DFT results

[r2SCAN+rVV10] monolayer phosphorene on Os(10-10) (remark: the sheet didn't stay whole): Wad (unrelaxed) = 5.13 J m⁻², vertical distance between the monolayer and the surface = 1.77 Å, WF of the contact = 5.21 eV, sheet-induced vacuum level shift = -0.461 eV